Computed values

Ba2MnIn2O6 in R-3m; DFT-LDA (remark: doubtful: the gap is so narrow that the bands may be crossed or inverted); theoretical energy band gap 0.10 eV
NbTiC in P4/nmm; rSCAN; theoretical energy band gap 0.00 eV